Simulation summary

| Crystal | Space group | Functional | Result |
|---|---|---|---|
| Ta8Cu | I4/mmm | PET-OMat-S (machine-learned potential) | cell volume (18 atoms) 317.8 Å³ |
| Nb2AsP | Pmc2_1 | PET-OMAD-S (machine-learned potential) | cell volume (8 atoms) 133.5 Å³ |
| Cs3Ca2PuCl9 | P-3m1 | r2SCAN+rVV10 | cell volume (Z = 1) 483.0 Å³; volume per atom 32.20 Å³ |
| Ga2Sn4BiAs | Aem2 | PET-OMat-S (machine-learned potential) | cell volume 1052 Å³; number of atoms in the cell 32 |
| W4N3 | I4/mmm | PBEsol | cell volume 153.4 Å³; number of atoms in the cell 14 |
| Sr2Zr10Bi2N5 | I-4m2 | r²SCAN | cell volume 754.3 Å³; number of formula units Z 2 |
| RbAuC2 | P4/mmm | HSE06 | cell volume 108.2 Å³; number of formula units Z 1; volume per atom 27.04 Å³ |
| MgTi8O6 | P2/m | r²SCAN | cell volume (15 atoms) 182.1 Å³ |
| Ta2CrCu | P4/mmm | vdW-DF | cell volume 61.91 Å³; number of atoms in the cell 4; volume per atom 15.48 Å³ |
| Ta2V3Si | R-3m | r²SCAN | cell volume (hexagonal axes) 263.0 Å³; number of atoms in the cell 18; volume per atom 14.61 Å³ |
| La5CeTh9 | P3m1 | r2SCAN+rVV10 | cell volume 482.6 Å³; number of atoms in the cell 15; volume per atom 32.17 Å³ |
| NbPt3Si | Cmcm | r²SCAN | cell volume 306.2 Å³; number of formula units Z 4 |
| LaLuScCu3 | I4/mmm | HISS | cell volume 494.6 Å³; number of formula units Z 4 |
| Ga8Bi4As3Sb | P3m1 | PET-OMAD-S (machine-learned potential) | cell volume 444.0 Å³; number of formula units Z 1 |
| hexagonal cadmium telluride | - | MACE-MPA-0 (machine-learned potential) | cell volume (4 atoms) 147.4 Å³ |
| GaAlS3 | C2/m | PBE | cell volume 390.7 Å³; number of atoms in the cell 20 |
| Ba4NBr4F | I222 | r²SCAN | cell volume 652.6 Å³; number of formula units Z 2 |
| Ti6Co5Ir | Immm | PBEsol | cell volume (24 atoms) 314.7 Å³; volume per atom 13.11 Å³ |
| HSbS2 | C2/m | HSE06+D3 | cell volume 345.5 Å³; number of atoms in the cell 16 |
| Y2LuAlO6 | R-3 | SevenNet-l3i5 (machine-learned potential) | cell volume (hexagonal axes) 370.4 Å³; number of atoms in the cell 30 |
| BaPtH4 | C2/c | r²SCAN | cell volume 340.8 Å³; number of formula units Z 4 |
| Li3MnSn2O7 | C2/c | r2SCAN+U | cell volume (52 atoms) 557.4 Å³; volume per atom 10.72 Å³ |
| CaMgSbCl | R-3m | HSE06+D3 | cell volume (hexagonal axes, 24 atoms) 644.6 Å³ |
| UMo4C4 | I4/m | PBEsol | cell volume (18 atoms) 213.5 Å³ |